hybrid DFT (HSE06) gives a Sr-site vacancy in O$_3$SnSr [Cmcm] (remark: further charges may be stable) a (+2/0) CTL below the CBM of 3.21 eV, a (0/-1) CTL above the VBM of 1.22 eV, a (0/-1) CTL below the CBM of 2.91 eV, a (-1/-2) CTL above the VBM of 1.34 eV and a (-1/-2) CTL below the CBM of 2.79 eV.
hybrid DFT (HSE06) predicts that a Ge-site vacancy in GeO$_4$Sr$_2$ [Fddd] has a (+3/+2) CTL below the CBM of 4.94 eV, a (+2/+1) CTL below the CBM of 3.96 eV, a (+1/0) CTL above the VBM of 2.21 eV and a (+1/0) CTL below the CBM of 3.02 eV.
r2SCAN+rVV10 with HSE06 band edges gives interstitial O in ZrMo2O8 [C2/m] a (+4/+3) CTL below the CBM of 3.90 eV, a (+3/+2) CTL below the CBM of 3.58 eV, a (+2/+1) CTL above the VBM of 0.96 eV and a (+2/+1) CTL below the CBM of 3.33 eV.
r2SCAN+rVV10 with HSE06 band edges predicts that interstitial O in Te2SO7 [Pmn21] (remark: The perfect crystal gains by a distortion that a defect or a carrier set off in another calculation, so it is probably unstable at 0 K, and these numbers are for the undistorted form) has a (+2/+1) CTL below the CBM of 3.79 eV, a (+1/0) CTL above the VBM of 1.09 eV, a (+1/0) CTL below the CBM of 3.36 eV, a (0/-2) CTL above the VBM of 1.67 eV and a (0/-2) CTL below the CBM of 2.78 eV.
r2SCAN with HSE06 band edges gives a S antisite on the O site in Bi$_2$O$_2$S$_3$Sr$_2$ [C2/m] (remark: further charges may be stable) a (+2/0) CTL below the CBM of 1.73 eV, a (0/-2) CTL above the VBM of 1.83 eV and a (0/-2) CTL below the CBM of 0.25 eV.
DD-RSH-CAM gives F replacing O in rutile O$_2$Sn (remark: further charges may be stable) a (+1/0) CTL below the CBM of 0.03 eV.
r2SCAN with HSE06 band edges gives O replacing N in chalcopyrite N$_2$SnZn (remark: further charges may be stable) a (+1/0) CTL below the CBM of 0.01 eV.